Simulation summary

1. Be2Si8C9 [P3m1]: r2SCAN cell volume V (Z = 1) 188.1 Å³, volume per atom 9.900 Å³
2. tantalum niobium tungsten carbide (TaNb2W3C5) [Cm]: r2SCAN cell volume V 256.7 Å³, number of formula units Z 2
3. ErRhIn5 intermetallic [P4/mmm]: PBEsol cell volume V (7 atoms) 155.3 Å³
4. Na2GeBr2Cl2 [Cmmm]: PBEsol cell volume V (14 atoms) 370.7 Å³
5. platinum zinc arsenide (Pt5ZnAs) [P4/mmm]: r2SCAN cell volume V 109.7 Å³, number of atoms in the cell 7, volume per atom 15.67 Å³
6. BaAg2VS4 [I222]: BLYP cell volume V (16 atoms) 422.7 Å³
7. Ti15Mo intermetallic [P-6m2]: r2SCAN cell volume V (16 atoms) 274.4 Å³
8. TiAuIn intermetallic [F-43m]: r2SCAN cell volume V (12 atoms) 248.8 Å³
9. cesium potassium yttrium bromide (Cs2KYBr6) [I4/mmm]: HSE06 cell volume V (20 atoms) 834.8 Å³
10. Co3IrGa4 [I4/mmm]: r2SCAN cell volume V (16 atoms) 197.4 Å³
11. ThSb3N [P2_1/m]: LDA cell volume V 496.8 Å³, number of atoms in the cell 20, volume per atom 24.84 Å³
12. filled skutterudite Pt4LaGe12: r2SCAN cell volume V 649.4 Å³, number of formula units Z 2, volume per atom 19.10 Å³